Computed values

Mn3Pb in Pm-3m; LDA (remark: not the ground state); total spin moment 5.42 μB/formula unit
L12 TaRh₃; vdW-DF2; total spin moment 0.00 μB/formula unit